Computed values

Within DFT (r2SCAN), LiAgCu2I4 in I-42m is found to have a unit cell volume of 488.0 Å³ and a number of formula units Z of 2. CuMg14NiO16 in P4/mmm was studied in r2SCAN+U, where its unit cell volume equals 297.3 Å³ and its number of atoms in the cell equals 32. CsRbS in P42/mmc was studied in AM05, where its unit cell volume equals 251.6 Å³, its number of atoms in the cell equals 6 and its volume per atom equals 41.93 Å³. Within DFT (r2SCAN), Fe2WO6 in P-31m is found to have a unit cell volume (Z = 1) of 92.61 Å³ and a volume per atom of 10.29 Å³. Sr3Lu4O9 in R3 was studied in MACE-MPA-0 (machine-learned potential), where its unit cell volume (hexagonal axes) equals 743.2 Å³ and its number of formula units Z equals 3. Within DFT (r2SCAN), Zr2V2C3 in C2/m is found to have a unit cell volume (14 atoms) of 173.9 Å³. Within PW91, Co2GeSi in Pmn21 (remark: doubtful) is found to have a unit cell volume of 100.7 Å³ and a number of atoms in the cell of 8. Within DFT (r2SCAN), KGdO2 in R-3m is found to have a unit cell volume (hexagonal axes) of 199.6 Å³ and a number of atoms in the cell of 12. Within DFT (PBEsol), Nd2AlNO3 in I4mm is found to have a unit cell volume (14 atoms) of 166.2 Å³. Within r2SCAN+rVV10, AgTaCl7 in P-1 is found to have a unit cell volume (Z = 2) of 457.2 Å³ and a volume per atom of 25.40 Å³. Sc3Zr in P-6m2 was studied in DFT (PBEsol), where its unit cell volume equals 93.00 Å³, its number of atoms in the cell equals 4 and its volume per atom equals 23.25 Å³. LiNaNb2S6 in Pmm2 was studied in vdW-DF3-opt2, where its unit cell volume equals 244.0 Å³, its number of formula units Z equals 1 and its volume per atom equals 24.40 Å³.